DFT results

Crystal & Space group & Theory & Result \\
\hline
Ca2SiO4 & C2/m & r²SCAN & cell volume V (Z = 4) 374.4 Å³ \\
AlB3PSb3 & Pm & r²SCAN & unit-cell volume (Z = 1) 153.6 Å³; volume per atom 19.20 Å³ \\
TlCl & Fm-3m & r²SCAN & conventional cell volume (8 atoms) 266.6 Å³ \\
Ti4Fe3Co & Im-3m & EAM (force field) & unit cell volume 225.3 Å³; number of atoms in the cell 16 \\
C6H8Br2O2S & P-1 & r2SCAN+rVV10 & cell volume V (76 atoms) 904.4 Å³ \\
ilmenite-type LiAsO3 & R-3 & HSE06 & cell volume V (hexagonal axes) 285.6 Å³; number of atoms in the cell 30; volume per atom 9.520 Å³ \\
C6H12CuN6O10 & P-1 & r2SCAN+rVV10 & conventional cell volume (35 atoms) 311.2 Å³ \\
Ti5GeSb2 & I4/mcm & PET-OMat-S (machine-learned potential) & volume of the conventional unit cell (32 atoms) 567.3 Å³; volume per atom 17.73 Å³ \\
eitelite Na2MgC2O6 & - & r²SCAN & volume of the unit cell (hexagonal axes, 33 atoms) 339.7 Å³ \\
Sc2O3 & R-3 & SCAN+rVV10 & cell volume (hexagonal axes, Z = 6) 368.3 Å³; volume per atom 12.28 Å³ \\
orthorhombic GdScO3 & - & r²SCAN & volume of the unit cell 250.2 Å³; number of atoms in the cell 20 \\
Sc2AlGa3N6 & Cm & PBE & unit cell volume 257.0 Å³; number of formula units Z 2 \\
Pt2NiCu3 & I4_1/amd & PBEsol & unit cell volume 300.0 Å³; number of atoms in the cell 24 \\
Li3Cu8 & P-1 & r²SCAN & volume of the unit cell 129.6 Å³; number of atoms in the cell 11 \\
CO2 & Pbcn & LDA & cell volume V (Z = 4) 151.2 Å³ \\
NbSbO5 & P2_1/c & PBEsol & cell volume V (28 atoms) 332.6 Å³ \\
KCl3 & R-3m & r²SCAN & conventional cell volume (hexagonal axes, 12 atoms) 470.4 Å³ \\
ordered Ba0.625Sr0.375CaSi & P4mm & r2SCAN+rVV10 & unit cell volume (24 atoms) 779.3 Å³ \\
PtCu2 & Fm-3m & PW91 & unit-cell volume 196.7 Å³; number of atoms in the cell 12 \\
HgGaSbTe & R3m & PBEsol & volume of the unit cell (hexagonal axes) 376.5 Å³; number of formula units Z 3 \\
Ho3FeAl3Si2 & P-62m & PBE & unit-cell volume 168.9 Å³; number of atoms in the cell 9 \\
RhPtCuAl & Pmmm & PBEsol & unit cell volume (4 atoms) 52.73 Å³ \\
Zn23Be2S24 & P1 & r²SCAN & unit cell volume 947.7 Å³; number of formula units Z 1 \\
α-alane (AlH3) & - & r²SCAN & volume of the unit cell (hexagonal axes, 24 atoms) 200.2 Å³ \\